Calculated properties

formula  space group  theory  wavelength of the reflectance dip [nm]  reflectivity at the dip [%]
ScTi3Sn2N2  P3m1  r2SCAN meta-GGA  400  42
Cu5Te2Se2  C2/m  r2SCAN meta-GGA  550  18
Sc$_2$Zn$_2$Ga  P4/mbm  r2SCAN meta-GGA  600  49
Ir2Zn2Ga  P4/mbm  r2SCAN meta-GGA  530  47
Hf$_2$NiRh$_5$  Pbam  r2SCAN meta-GGA  560  40
TaNbGaC  P-6m2  r2SCAN meta-GGA  560  46
V$_3$NiRu$_4$  I4/mmm  r2SCAN meta-GGA  500  63
ScTi$_2$ZnN  P4/mmm  r2SCAN meta-GGA  630  48
ScZr7  Fm-3m  r2SCAN meta-GGA  460  50
Ru$_2$Rh  Cm  r2SCAN meta-GGA  700  71
ScRuPdAl  F-43m  r2SCAN meta-GGA  400  40
BaCuAg  P-6m2  r2SCAN meta-GGA  480  45
Y6Rh5Cu  Cmmm  r2SCAN meta-GGA  460  35
La$_2$ZrIr$_3$Ge$_4$  P-4m2  r2SCAN meta-GGA  610  43
YRu2Ga3  Cmcm  r2SCAN meta-GGA  400  33
HoAsSe  Pnma  r2SCAN meta-GGA  420  30
V$_6$CoPd  Pm-3  r2SCAN meta-GGA  390  55
Pa$_2$O$_2$Se  P-3m1  r2SCAN meta-GGA  510  35
Sc$_3$AsSe$_2$  Immm  r2SCAN meta-GGA  640  15
Y$_2$ScIn  P4/mmm  r2SCAN meta-GGA  420  33
RhZn3  I4/mmm  r2SCAN meta-GGA  580  40
ordered Ba$_{0.2}$Sr$_{0.8}$Mg  P4/mmm  r2SCAN meta-GGA  720  51
LaHfTaIr$_2$  I-4m2  r2SCAN meta-GGA  420  39
Y$_6$NiZn$_5$  Cmmm  r2SCAN meta-GGA  390  43